Formula	Space group	Functional	Result
Tl2ZnSnSe4	I-42m	SevenNet-0 (machine-learned potential)	cell volume (Z = 2) 459.0 Å³
Ti₅V₄Fe₁₅Si₈	F4̄3m, No. 216	r²SCAN	unit cell volume 1455 Å³; number of atoms in the cell 128
KLi₂ScI₆	R3, No. 146	r²SCAN+rVV10	unit cell volume (hexagonal axes) 1057 Å³; number of atoms in the cell 30; volume per atom 35.23 Å³
USnF₆	P2/c, No. 13	r²SCAN+rVV10	unit cell volume (Z = 2) 242.4 Å³
Ta₂RuN	P6̄m2, No. 187	HSEsol	volume of the conventional unit cell (Z = 1) 52.58 Å³
Na₂UTiSe₄	P2/m, No. 10	r²SCAN	volume of the conventional unit cell 193.5 Å³; number of atoms in the cell 8; volume per atom 24.19 Å³
HfFe₃Co₈Ga₄	R3̄m, No. 166	r²SCAN	unit cell volume (hexagonal axes) 573.1 Å³; number of formula units Z 3
Al4GaP5	I-4	r²SCAN	cell volume 408.9 Å³; number of atoms in the cell 20
W₂S₃Se	P6̄m2, No. 187	GFN1-xTB (tight binding)	volume of the conventional unit cell 209.4 Å³; number of formula units Z 2
LaAuZnAs₂	P3m1, No. 156	r²SCAN	unit cell volume 114.1 Å³; number of formula units Z 1
cubic spinel CoFe₂O₄	-	rigid-ion Morse (force field)	volume of the conventional unit cell (56 atoms) 577.2 Å³
Ge2As2Te5	P-3m1	rev-vdW-DF2	cell volume V (Z = 1) 248.3 Å³
CoNi₂Al₄	C2/m, No. 12	MACE-MPA-0 (machine-learned potential)	unit cell volume (14 atoms) 172.9 Å³
MgCdS₂	I4̄2d, No. 122	PET-OMAD-S+D3(BJ) (machine-learned potential)	unit cell volume 366.3 Å³; number of formula units Z 4; volume per atom 22.89 Å³
Sc₂O₂(SO₄)	I222, No. 23	PBE0	volume of the conventional unit cell (Z = 2) 205.2 Å³
PtTiSF₆	P1̄, No. 2	r²SCAN+U+rVV10	unit-cell volume 538.2 Å³; number of atoms in the cell 36